With HSE, we obtain for AgCuMgSiS4 (space group I-4) a net moment of 0.00 μB per formula unit.
Calculations on Ba2Mo5O8N (space group P4/mmm) with r²SCAN yield a net moment of 0.00 μB per formula unit.
With r²SCAN, we obtain for Cs8O (space group Fm-3m) a net moment of 0.00 μB per formula unit.
Calculations on TaMnRuGa (space group F-43m) with PBEsol+SOC (remark: other calculations of this phase find no net moment) yield a net moment of 0.90 μB per formula unit.
Calculations on VCuPd2 (space group I-4m2) with GGA-PBEsol (remark: another spin order may be lower) yield a net moment of 1.04 μB per formula unit.
Calculations on LiBaAgTe2 (space group I-4m2) with r²SCAN+rVV10 yield a net moment of 0.00 μB per formula unit.
Calculations on HfSiSe (space group P4/nmm) with r²SCAN yield a net moment of 0.00 μB per formula unit.
Calculations on BaTi2O5 (space group C2/m) with r²SCAN yield a net moment of 0.00 μB per formula unit.
With r²SCAN+U+rVV10, we obtain for MgV2F12 (space group R-3) a net moment of 0.00 μB per formula unit.
Calculations on infinite-layer CaCuO2 with r²SCAN yield a net moment of 0.00 μB per formula unit.
With r²SCAN+rVV10, we obtain for Na2RuI6 (space group R-3) (remark: another spin order may be lower) a net moment of 2.00 μB per formula unit.
Calculations on ScZr6Ti2 (space group C2/c) with r²SCAN yield a net moment of 0.00 μB per formula unit.
With GGA-PBEsol, we obtain for CoPtNiAl (space group R3m) (remark: another spin order may be lower) a net moment of 1.74 μB per formula unit.
With r²SCAN+rVV10, we obtain for Ge4Te3Se (space group P2/c) a net moment of 0.00 μB per formula unit.
Calculations on Ti2NCl2 (space group P-3m1) with rev-vdW-DF2 yield a net moment of 0.00 μB per formula unit.
With HSE, we obtain for Li2MgS2 (space group P3m1) a net moment of 0.00 μB per formula unit.
Calculations on Ni2Cu (space group P-3m1) with PW91 yield a net moment of 0.90 μB per formula unit.
With HSE06+D3, we obtain for Cd3BeTe4 (space group I-42m) a net moment of 0.00 μB per formula unit.
With r²SCAN, we obtain for NbPN3 (space group C2/c) a net moment of 0.00 μB per formula unit.
Calculations on SbB4As3O16 (space group I-4) with r²SCAN0 yield a net moment of 0.00 μB per formula unit.
Calculations on YSeI (space group Pmmn) with HSE06+D3 yield a net moment of 0.00 μB per formula unit.
Calculations on Ir2NbVO8 (space group Pmmm) with GGA-PBEsol (remark: another spin order may be lower) yield a net moment of 0.66 μB per formula unit.
With r²SCAN+rVV10, we obtain for SrLaBi (space group P4/nmm) a net moment of 0.1 μB per formula unit.
With r²SCAN, we obtain for triclinic Ag2Mo2O7 a net moment of 0.00 μB per formula unit.